Crystal, Space group, Functional, Result
cubic MnNb2W, Fm-3m, revTPSS, unit cell volume (16 atoms) 246.4 Å³
PtTeSe, P3m1, optB88-vdW, conventional cell volume (3 atoms) 72.21 Å³; volume per atom 24.07 Å³